DFT results

formula, space group, case, method, result
Cd3MgZn2Se5Te, "Cm, no. 8", +2.25% shear strain between [100] and [010], PET-OMAD-S (machine-learned potential), strain-induced change in total energy 0.564 meV atom⁻¹; σ_shear 0.290 GPa
zinc-blende mercury sulfide, -, +1% biaxial strain in the (001) plane, Stillinger-Weber (force field), strain-induced change in total energy 1.240 meV atom⁻¹; average in-plane stress (σ_xx + σ_yy)/2 (tensile > 0) 0.786 GPa